Calculated properties

Crystal & Space group & Theory & Remark & Result \\
\hline
tetragonal AlBe$_2$AgTe$_4$ & I$\bar{4}$ & r2SCAN+rVV10 & - & net magnetic moment 0.00 μB per formula unit \\
CuAu-I-type MnPd & - & LDA (VWN) & not the ground state & net moment 4.39 μB/formula unit \\
triclinic WTi$_7$CuLu$_{15}$O$_{40}$ & P1 & r2SCANh & - & total spin moment per formula unit 0.00 μB \\
Fe2Rh3Si & Cmmm & DFT (r2SCAN) & - & total magnetic moment 8.17 μB per formula unit \\
cubic NiSr$_2$TeO$_6$ & Fm$\bar{3}$m & r2SCAN+U & - & total magnetic moment per formula unit 0.00 μB \\
rhombohedral Al$_2$CoFe$_4$ & R$\bar{3}$m & HISS & - & total magnetic moment 12.42 μB/formula unit \\
tetragonal Al$_5$Ti$_2$Ge & P$\bar{4}$m2 & DFT (r2SCAN) & - & magnetic moment 0.00 μB/formula unit \\
Fe6SnSi & R-3m & LAK & another spin order may be lower & total magnetic moment 16.05 μB per formula unit \\
orthorhombic Cu$_2$SrBaO$_4$ & Amm2 & r2SCAN+U & - & net moment 0.00 μB/formula unit \\
D03 Fe3Ga & Fm-3m & DFT (PBE) & - & magnetic moment per formula unit 6.17 μB \\
hexagonal PbTh$_2$C & P6$_3$/mmc & DFT (r2SCAN) & - & total magnetic moment 0.00 μB per formula unit \\
orthorhombic CoCrF$_2$Cl$_2$ & Cmmm & rSCAN & another spin order may be lower & total magnetic moment 1.00 μB per formula unit \\
tetragonal barium calcium tungsten oxide & I4/m & DFT (r2SCAN) & - & total spin moment 0.00 μB per formula unit \\
orthorhombic Co$_2$FeScSb$_2$ & Pmn2$_1$ & BEEF-vdW & - & magnetic moment per formula unit 3.0 μB \\
tetragonal Pb$_2$FeMn & P4/mmm & DFT (LDA) & another spin order may be lower & total spin moment 6.23 μB per formula unit \\
tetragonal ZrCrN$_2$ & P4/mmm & hybrid DFT (HSE06) & another spin order may be lower & magnetic moment 2.98 μB/formula unit \\